Calculations on C6H8N4O2 [P21/c] with r2SCAN+rVV10 yield an oxygen electric field gradient (V_zz) of -14.9 ×10²¹ V/m², a (V_xx − V_yy)/V_zz at the O site of 0.21, a magnitude of the O quadrupole coupling constant of 9.23 MHz and a highest ν_NQR(O) of 2.74 MHz. Calculations on Li3SmSb2 [P-3m1] with r²SCAN yield a Li c-axis RMS displacement at 298 K of 0.153 angstrom, an rms displacement of Li perpendicular to c at 298 K of 0.138 angstrom, a Sm c-axis RMS displacement at 298 K of 0.087 angstrom, an rms displacement of Sm perpendicular to c at 298 K of 0.093 angstrom, a Sb c-axis RMS displacement at 298 K of 0.093 angstrom and an rms displacement of Sb perpendicular to c at 298 K of 0.088 angstrom. Calculations on trigonal CaMg5P4 [P-3m1] with r²SCAN yield an incompressibility of 64 GPa. With r²SCAN, we obtain for LiYbPd2Sn4 [Amm2] a ΔE_f of -0.6 eV/atom. With r2SCAN+rVV10, we obtain for cubic InP(100)/chalcopyrite MgGeAs2(001) (remark: not checked against measurements) a valence band discontinuity ΔE_v (positive if higher in InP) of -0.19 eV and a conduction band discontinuity ΔE_c (positive if higher in InP) of -0.35 eV. Calculations on NiIr2F9 [P321] with r2SCAN+U yield a D(E_F) of 0.28 per eV per atom. Calculations on rhombohedral Bi6TeO12 [R-3] with r²SCAN yield a ΔE_f of -1.3 eV/atom. With r²SCAN, we obtain for HfTi3Nb [P-1] a Bader volume averaged over Hf sites of 22.0 Å^3, a Bader volume averaged over Ti sites of 15.8 Å^3 and a Bader volume averaged over Nb sites of 22.8 Å^3. With HSE06 + SOC, we obtain for monoclinic Ba2Cu2ZrS5 [C2/m] a thermoelectric power of the undoped crystal along its lowest-resistivity direction at 600 K of -393 μV/K, a thermoelectric power of the undoped crystal along its lowest-resistivity direction at 900 K of -331 μV/K, a S (undoped, second-best conducting axis, 600 K) of 248 μV/K, a S (undoped, second-best conducting axis, 900 K) of 329 μV/K, an intrinsic S at T = 600 K along the principal axis with the smallest σ of 339 μV/K and an intrinsic S at T = 900 K along the principal axis with the smallest σ of 235 μV/K. With r2SCAN+D4, we obtain for cubic double perovskite strontium aluminum niobate a cell volume per atom of 12 Å3/atom. With r²SCAN, we obtain for PdPt2F9 [C2] a formation energy relative to the convex hull of 79 meV/atom, a cohesive energy E_c of 3.33 eV/atom, a crystal density of 6.73 g/cm³ and a formation energy with SOC of -1.409 eV/atom. Calculations on rhombohedral Y2Fe4Co13 [R3m] with r2SCAN + SOC yield a magnetization due to electron spin of 1.53 T. Calculations on an I-on-Se substitution (I_Se) in monoclinic GeAsSe [C2/m] with r2SCAN+rVV10 with HSE06 band edges (remark: further charges may be stable) yield a number of unpaired electrons in the +1 charge state of 0.00 and a number of unpaired electrons in the 0 charge state of 1. With r2SCAN+rVV10, we obtain for rhombohedral Na3SmBr6 [R-3] an in-plane (ab) hole effective mass of 3.6 m_e and a hole effective mass along the c axis of 5.1 m_e. With r²SCAN, we obtain for monoclinic Na2ZnB6O11 [C2/c] (evaluated at temperature T = 300 K) a phononic part of the thermal conductivity of 1.2 W/(m·K), a lattice thermal conductivity κ_l in the absence of isotopic disorder of 1.2 W/(m·K), a lattice contribution to the thermal conductivity with 100 nm grains of 1.2 W/(m·K) and a volumetric heat capacity at constant volume of 2.24 MJ/(m³ K). Calculations on monoclinic Dy4UC4 [C2/m] with r²SCAN yield a shear modulus of 70 GPa and a tensile modulus of 174 GPa. With r²SCAN, we obtain for orthorhombic Sr7Ca5 [Cmmm] a stiffness coefficient c44 of 15.3 GPa, a stiffness coefficient c55 of 14.5 GPa and a stiffness coefficient c66 of 16.2 GPa. With r2SCAN+rVV10, we obtain for monoclinic BaAsS3 [P21/c] (evaluated at temperature T = 600 K) a phononic part of the thermal conductivity of 0.72 W/(m·K), a lattice thermal conductivity κ_l in the absence of isotopic disorder of 0.72 W/(m·K), a lattice contribution to the thermal conductivity with 100 nm grains of 0.59 W/(m·K), a lattice contribution to the thermal diffusivity of 0.48 mm²/s, a volumetric heat capacity at constant volume of 1.49 MJ/(m³ K) and a mode-heat-capacity-weighted average anharmonic linewidth as a percentage of frequency of 6.0. With r²SCAN, we obtain for cubic WZn6 [Fm-3m] a net magnetization of 0.0 μ_B/atom. With r2SCAN+rVV10 shifted to the HSE06 gap, we obtain for triclinic C11H11NO3S [P-1] a direct absorption edge (α = 1 μm⁻¹) of 4.51 eV, a theoretical onset–gap separation (E_onset − E_gap) of 0.02 eV, a direct absorption edge (α = 10 μm⁻¹) of 4.53 eV, an α at 589 nm (direct transitions only) of 0.00 per μm and a theoretical maximum power conversion efficiency of a 0.5 μm thick solar cell from direct absorption of 0.0 %. Calculations on Fe2Co5Ni [I4/mmm] with r²SCAN yield an interband part of Im ε(ω) at a photon energy of 0.5 eV of 52, an interband part of Im ε(ω) at a photon energy of 0.75 eV of 41, an interband part of Im ε(ω) at a photon energy of 1 eV of 28, an interband part of Im ε(ω) at a photon energy of 1.25 eV of 24, an interband part of Im ε(ω) at a photon energy of 1.5 eV of 26 and an interband part of Im ε(ω) at a photon energy of 2 eV of 22. With PBEsol, we obtain for monoclinic Hf2ZrTi3N6 [C2/m] a cell volume per atom of 10 Å3/atom. With r2SCAN + SOC, we obtain for positive charge carriers (holes) in matlockite-type praseodymium oxide chloride a peak τ-scaled power factor σS²/τ at 300 K of 36 ×10¹⁰ W/(m K² s), a peak τ-scaled power factor σS²/τ at 600 K of 49 ×10¹⁰ W/(m K² s) and a peak τ-scaled power factor σS²/τ at 900 K of 54 ×10¹⁰ W/(m K² s). With HSE06, we obtain for monoclinic CsH3Zn2S2O10 [C2/m] a theoretical minimum vertical band gap of 6.040 eV. With r2SCAN+rVV10, we obtain for rhombohedral TaNi4Al3 [R-3m] a ΔE_f of -0.5 eV/atom. Calculations on ScInN2 [I41/amd] (at 10 GPa) with PBEsol (remark: without LO-TO splitting) yield a top zone-centre optical mode of 540 cm⁻¹. Calculations on electrons in ThNBr [P4/nmm] with HSE06 + SOC yield a Seebeck coefficient (1e+18 cm⁻³ doping, 300 K) of -428 μV/K, a Seebeck coefficient (1e+19 cm⁻³ doping, 300 K) of -236 μV/K and a Seebeck coefficient (1e+20 cm⁻³ doping, 300 K) of -82 μV/K. With r²SCAN, we obtain for tetragonal TiPdPt6 [P4/mmm] a Pt–Pt nearest-neighbor distance of 2.73 angstrom, a minimum titanium–platinum bond distance d_min of 2.75 angstrom and a minimum palladium–platinum bond distance d_min of 2.78 angstrom. With r²SCAN, we obtain for hexagonal Y5B2 [P-6m2] a crystal density of 4.67 g/cm³, a decomposition energy (negative if stable) of 63 meV/atom, a cohesive energy E_c of 4.92 eV/atom and a DOS at the Fermi level of 0.60 per eV per atom. Calculations on rock-salt strontium monoselenide [Fm-3m] with HSE06 yield a theoretical E_gap of 3.1 eV. When it is measured, the band gap is 3.81 eV (NaCl type, single crystal, 2 K, indirect, X conduction band to Gamma valence band). Calculations on a Si-on-Al substitution paired with a vacancy on the O sublattice (Si_Al–V_O) in rhombohedral lanthanum aluminium oxide with PBE0 yield a pairing energy (> 0 is attractive) for (Si_Al–V_O)^••• formed from Si_Al^• + V_O^•• of -0.07 eV, a pairing energy (> 0 is attractive) for (Si_Al–V_O)^•• formed from Si_Al^• + V_O^• of -0.06 eV and a pairing energy (> 0 is attractive) for (Si_Al–V_O)^• formed from Si_Al^• + V_O^× of 0.15 eV. Calculations on monoclinic CuScTe2 [C2/m] with r2SCAN+rVV10 yield a mean on-site force constant Φ_ii of Cu of 61 N/m, a mean on-site force constant Φ_ii of Sc of 89 N/m and a mean on-site force constant Φ_ii of Te of 110 N/m.